{"formula": "a-Hf0.76Ti0.13Al0.11O1.94", "xc": "r²SCAN+rVV10", "remark": "a learned potential made the glass", "vibrational entropy at 300 K [k_B per atom]": 2.31, "phonon zero-point energy [meV atom⁻¹]": 70.8}
{"formula": "CdTlSb", "sg": "Pnma, no. 62", "xc": "r²SCAN+rVV10", "ΔE_hull [meV atom⁻¹]": 0.0, "cohesive energy (E_coh) [eV atom⁻¹]": 2.27, "D(E_F) [per eV per atom]": 0.015, "γ_bare [mJ/(mol K²)]": 0.09, "mass density [g/cm³]": 8.46, "ΔH_f (incl. SOC) [eV atom⁻¹]": -0.076}
{"formula": "LaY3", "sg": "P-6m2, no. 187", "xc": "DFT (r2SCAN)", "ΔE_hull [meV atom⁻¹]": 29, "cohesive energy (E_coh) [eV atom⁻¹]": 4.04, "D(E_F) [per eV per atom]": 1.21, "γ_bare [mJ/(mol K²)]": 11.40, "mass density [g/cm³]": 4.83}
{"formula": "Sr2AuIn2", "sg": "Amm2, no. 38", "xc": "DFT (r2SCAN)", "ΔE_hull [meV atom⁻¹]": 78, "cohesive energy (E_coh) [eV atom⁻¹]": 2.99, "D(E_F) [per eV per atom]": 0.45, "γ_bare [mJ/(mol K²)]": 5.30, "mass density [g/cm³]": 6.71, "ΔH_f (incl. SOC) [eV atom⁻¹]": -0.629}
{"formula": "TaNiAu", "sg": "Imm2, no. 44", "xc": "DFT (r2SCAN)", "ΔE_hull [meV atom⁻¹]": 56, "cohesive energy (E_coh) [eV atom⁻¹]": 5.50, "D(E_F) [per eV per atom]": 0.52, "γ_bare [mJ/(mol K²)]": 3.72, "mass density [g/cm³]": 16.08, "ΔH_f (incl. SOC) [eV atom⁻¹]": -0.189}
{"formula": "CoNi7B4", "sg": "Amm2", "case": "+2% uniaxial strain along [001]", "xc": "PBEsol+DMFT", "Sommerfeld coefficient γ [mJ/(mol K²)]": 28.57}
{"formula": "Li2O2", "sg": "P42/mnm, no. 136", "xc": "DFT (r2SCAN)", "heat capacity C_v at 50 K [J/(mol K)]": 6.8, "heat capacity C_v at 100 K [J/(mol K)]": 24.0, "heat capacity C_v at 200 K [J/(mol K)]": 53.6, "heat capacity C_v at 298 K [J/(mol K)]": 71.2, "heat capacity C_v at 600 K [J/(mol K)]": 90.4, "heat capacity C_v at 1000 K [J/(mol K)]": 96.0, "observed": "Li2O2 (P63/mmc): heat capacity = 70.67 J/(mol K) (298 K)"}
{"formula": "Mo6GaGe", "sg": "Pm-3, no. 200", "xc": "PET-OMAD-S (machine-learned potential)", "mean coefficient of linear thermal expansion at T = 300 K [ppm/K]": 6.342, "thermodynamic Grüneisen parameter γ_th at 300 K": 1.702, "heat capacity at constant pressure (300 K) [J/(mol K)]": 186.40, "absolute entropy at 298.15 K [J/(mol K)]": 225.44}